* BiTl3O3 (P21/m): r2SCAN+rVV10 volume of the conventional unit cell (Z = 2) 294.1 Å³
* CaPbH4 (Pmn21): DFT-PBEsol volume of the conventional unit cell 148.5 Å³, number of atoms in the cell 12
* ordered Hf0.5Zr0.5N (R-3m): DFT (r2SCAN) volume of the conventional unit cell (hexagonal axes) 142.1 Å³, number of atoms in the cell 12, volume per atom 11.84 Å³
* ordered PtGe0.25Si0.75 (Pm): MACE-MPA-0 (machine-learned potential) volume of the conventional unit cell (8 atoms) 124.6 Å³, volume per atom 15.57 Å³
* Fe2P-type Pd2Ge: BLYP volume of the conventional unit cell 148.6 Å³, number of formula units Z 3
* AlScBN3 (P3m1): AM05 volume of the conventional unit cell (Z = 1) 60.75 Å³
* Al3CuIrRu (P2/m): SevenNet-0 (machine-learned potential) volume of the conventional unit cell 98.76 Å³, number of atoms in the cell 6, volume per atom 16.46 Å³
* HgAgSI (Pmma): PET-OMat-S (machine-learned potential) volume of the conventional unit cell 494.9 Å³, number of formula units Z 4